- InAsO4 [P2/c]: r²SCAN+rVV10 cell volume V (12 atoms) 127.9 Å³
- inverse spinel CoGa2O4 [Imma]: hybrid DFT (HSE06) volume of the unit cell 286.7 Å³, number of formula units Z 4, volume per atom 10.24 Å³
- SrNiGeZn2 [Cmcm]: DFT (r2SCAN) unit cell volume (20 atoms) 374.9 Å³
- Nb3ZnN [Cmcm]: DFT (r2SCAN) unit cell volume 288.8 Å³, number of atoms in the cell 20, volume per atom 14.44 Å³